formula, symmetry, theory, result
trigonal NpPtSrO6, No. 163, r²SCAN, O NQCC (absolute value) 6.70 MHz; highest pure quadrupole resonance frequency of oxygen 1.95 MHz
orthorhombic NbTi2N3, No. 71, r²SCAN, Nb NQCC (absolute value) 27.1 MHz; highest pure quadrupole resonance frequency of niobium 4.48 MHz
La2PdZn3Al4, P-4m2, r²SCAN, Pd NQCC (absolute value) 51.7 MHz; highest pure quadrupole resonance frequency of palladium 15.5 MHz
Cs2BaNpO5, Immm, r2SCAN+U, Ba NQCC (absolute value) 89.7 MHz; highest pure quadrupole resonance frequency of barium 45.6 MHz
monoclinic CeLi2Cs2S4, No. 12, r2SCAN+rVV10, Li NQCC (absolute value) 0.058 MHz; highest pure quadrupole resonance frequency of lithium 0.033 MHz; electric field gradient (EFG) Vzz at cerium nuclei 10.2 ×10²¹ V/m²; Ce-site field-gradient asymmetry parameter 0.19
Hf3CuN, Cmcm, r²SCAN, N NQCC (absolute value) 0.142 MHz; highest pure quadrupole resonance frequency of nitrogen 0.133 MHz
Cs2RbCa2F7, I4/mmm, r²SCAN, Rb NQCC (absolute value) 1.16 MHz; highest pure quadrupole resonance frequency of rubidium 0.582 MHz; electric field gradient (EFG) Vzz at calcium nuclei -0.34 ×10²¹ V/m²; Ca-site field-gradient asymmetry parameter 0.00; Ca NQCC (absolute value) 0.338 MHz; highest pure quadrupole resonance frequency of calcium 0.072 MHz
tetragonal K2RbCsOI2, No. 107, r2SCAN+rVV10, Rb NQCC (absolute value) 25.6 MHz; highest pure quadrupole resonance frequency of rubidium 12.8 MHz; electric field gradient (EFG) Vzz at potassium nuclei -7.41 ×10²¹ V/m²; K-site field-gradient asymmetry parameter 0.14; K NQCC (absolute value) 10.8 MHz; highest pure quadrupole resonance frequency of potassium 5.42 MHz
orthorhombic Mg2Ca4Ba, No. 65, r²SCAN, Mg NQCC (absolute value) 4.28 MHz; highest pure quadrupole resonance frequency of magnesium 1.28 MHz
rhombohedral MgZrB2O6, No. 148, r²SCAN, Zr NQCC (absolute value) 24.8 MHz; highest pure quadrupole resonance frequency of zirconium 7.44 MHz; electric field gradient (EFG) Vzz at boron nuclei 2.78 ×10²¹ V/m²; B-site field-gradient asymmetry parameter 0.00; B NQCC (absolute value) 2.72 MHz; highest pure quadrupole resonance frequency of boron 1.36 MHz
trirutile magnesium tantalate, -, r²SCAN, Ta NQCC (absolute value) 801 MHz; highest pure quadrupole resonance frequency of tantalum 154 MHz
orthorhombic AgYOS, No. 54, r²SCAN, O NQCC (absolute value) 0.568 MHz; highest pure quadrupole resonance frequency of oxygen 0.153 MHz; electric field gradient (EFG) Vzz at sulfur nuclei 6.60 ×10²¹ V/m²; S-site field-gradient asymmetry parameter 0.76; S NQCC (absolute value) 11.1 MHz; highest pure quadrupole resonance frequency of sulfur 6.05 MHz
tetragonal GaIrNiTa, No. 119, r²SCAN, Ni NQCC (absolute value) 19.1 MHz; highest pure quadrupole resonance frequency of nickel 9.55 MHz; electric field gradient (EFG) Vzz at gallium nuclei 4.97 ×10²¹ V/m²; Ga-site field-gradient asymmetry parameter 0.00; Ga NQCC (absolute value) 20.6 MHz; highest pure quadrupole resonance frequency of gallium 10.3 MHz
orthorhombic Hg2RbI, No. 63, r2SCAN+rVV10, I NQCC (absolute value) 9.28 MHz; highest pure quadrupole resonance frequency of iodine 2.63 MHz
Hf2MnFe5B2, P4/mbm, r²SCAN, Mn NQCC (absolute value) 14.2 MHz; highest pure quadrupole resonance frequency of manganese 4.25 MHz; electric field gradient (EFG) Vzz at boron nuclei -0.35 ×10²¹ V/m²; B-site field-gradient asymmetry parameter 0.65; B NQCC (absolute value) 0.344 MHz; highest pure quadrupole resonance frequency of boron 0.184 MHz
tetragonal Ga2CuTe4, No. 111, r2SCAN+rVV10, Ga NQCC (absolute value) 3.57 MHz; highest pure quadrupole resonance frequency of gallium 1.79 MHz; electric field gradient (EFG) Vzz at tellurium nuclei -19.8 ×10²¹ V/m²; Te-site field-gradient asymmetry parameter 0.87
CsLaCuF6, Imma, r2SCAN+U, La NQCC (absolute value) 43.3 MHz; highest pure quadrupole resonance frequency of lanthanum 8.55 MHz; electric field gradient (EFG) Vzz at copper nuclei -22.9 ×10²¹ V/m²; Cu-site field-gradient asymmetry parameter 0.06; Cu NQCC (absolute value) 122 MHz; highest pure quadrupole resonance frequency of copper 61.0 MHz
KIrZnH6, P312, r²SCAN, Zn NQCC (absolute value) 33.2 MHz; highest pure quadrupole resonance frequency of zinc 9.95 MHz; electric field gradient (EFG) Vzz at hydrogen nuclei 1.29 ×10²¹ V/m²; H-site field-gradient asymmetry parameter 0.28; H NQCC (absolute value) 0.089 MHz; highest pure quadrupole resonance frequency of hydrogen 0.073 MHz
monoclinic LaNaCsF5, No. 15, r²SCAN, Na NQCC (absolute value) 1.21 MHz; highest pure quadrupole resonance frequency of sodium 0.698 MHz; electric field gradient (EFG) Vzz at lanthanum nuclei 7.31 ×10²¹ V/m²; La-site field-gradient asymmetry parameter 0.42; La NQCC (absolute value) 36.4 MHz; highest pure quadrupole resonance frequency of lanthanum 7.66 MHz
monoclinic URbOS2, No. 11, r2SCAN+rVV10, O NQCC (absolute value) 0.568 MHz; highest pure quadrupole resonance frequency of oxygen 0.167 MHz
rhombohedral Ga2InAu4, No. 166, r²SCAN, Ga NQCC (absolute value) 6.66 MHz; highest pure quadrupole resonance frequency of gallium 3.33 MHz
monoclinic Hg3O2Cl2, No. 14, r²SCAN, Cl NQCC (absolute value) 10.8 MHz; highest pure quadrupole resonance frequency of chlorine 6.19 MHz
monoclinic AlBiTe3, No. 11, r2SCAN+rVV10, Al NQCC (absolute value) 5.93 MHz; highest pure quadrupole resonance frequency of aluminum 1.78 MHz
orthorhombic InSr2Ge, No. 38, r²SCAN, Ge NQCC (absolute value) 22.6 MHz; highest pure quadrupole resonance frequency of germanium 3.60 MHz
Sc3NiAl2, P4/mmm, r²SCAN, Al NQCC (absolute value) 1.66 MHz; highest pure quadrupole resonance frequency of aluminum 0.499 MHz
hexagonal AcFrO2, No. 194, r²SCAN, O NQCC (absolute value) 0.609 MHz; highest pure quadrupole resonance frequency of oxygen 0.183 MHz
hexagonal GaMnGd3S7, No. 173, r²SCAN, Mn NQCC (absolute value) 1.65 MHz; highest pure quadrupole resonance frequency of manganese 0.495 MHz; electric field gradient (EFG) Vzz at gallium nuclei -0.48 ×10²¹ V/m²; Ga-site field-gradient asymmetry parameter 0.04; Ga NQCC (absolute value) 1.98 MHz; highest pure quadrupole resonance frequency of gallium 0.991 MHz
triclinic C14H15BrINO2, No. 2, r2SCAN+rVV10, I NQCC (absolute value) 1879 MHz; highest pure quadrupole resonance frequency of iodine 563 MHz; electric field gradient (EFG) Vzz at bromine nuclei 73.5 ×10²¹ V/m²; Br-site field-gradient asymmetry parameter 0.11; Br NQCC (absolute value) 549 MHz; highest pure quadrupole resonance frequency of bromine 275 MHz
orthorhombic NbCaO3, -, r²SCAN, Nb NQCC (absolute value) 20.9 MHz; highest pure quadrupole resonance frequency of niobium 3.47 MHz
D019 MoCo3, P63/mmc, r²SCAN, Co NQCC (absolute value) 34.3 MHz; highest pure quadrupole resonance frequency of cobalt 7.13 MHz
monoclinic TaRbOBr2Cl2, No. 5, r2SCAN+rVV10, Ta NQCC (absolute value) 3931 MHz; highest pure quadrupole resonance frequency of tantalum 841 MHz; electric field gradient (EFG) Vzz at oxygen nuclei -0.83 ×10²¹ V/m²; O-site field-gradient asymmetry parameter 0.85; O NQCC (absolute value) 0.512 MHz; highest pure quadrupole resonance frequency of oxygen 0.139 MHz
rhombohedral K3Na3Nb8O35P5, No. 155, r²SCAN, Na NQCC (absolute value) 3.12 MHz; highest pure quadrupole resonance frequency of sodium 1.64 MHz